First-principles data

HSE06 predicts that Ruddlesden–Popper O7Sr3Ti2 has a unit cell volume (Z = 2) of 307.4 Å³.

r2SCAN+rVV10 gives Ca2Cu3O5 in Cmmm a unit cell volume (20 atoms) of 231.8 Å³ and a volume per atom of 11.59 Å³.

PBE0 predicts that cesium-I has a unit cell volume of 244.1 Å³ and a number of atoms in the cell of 2.

r²SCAN predicts that CdBe3Te4 in Pmm2 has a unit cell volume (8 atoms) of 203.3 Å³.

r²SCAN predicts that B2Be3O6 in Cm has a unit cell volume (Z = 2) of 155.1 Å³.

PET-OMAD-S (machine-learned potential) predicts that B2 BePd in Pm-3m has a unit cell volume (2 atoms) of 21.91 Å³.

r²SCAN predicts that Ti2Cr3Si in P63/mmc has a unit cell volume (12 atoms) of 158.5 Å³.

HSE06 predicts that AgAl4Ni7Ti4 in P-43m has a unit cell volume of 207.5 Å³, a number of atoms in the cell of 16 and a volume per atom of 12.97 Å³.